Simulation summary

We ran r2SCAN on Sc2C (P-31m) and found that its absorption of a small sphere in water (400 to 700 nm) is 19 μm²/μm³ and its absorption of a small sphere in water (700 to 1350 nm) is 6.1 μm²/μm³. We ran r2SCAN on MgAg8Sn2 (C2/m) and found that its absorption of a small sphere in water (400 to 700 nm) is 14 μm²/μm³ and its absorption of a small sphere in water (700 to 1350 nm) is 2.9 μm²/μm³.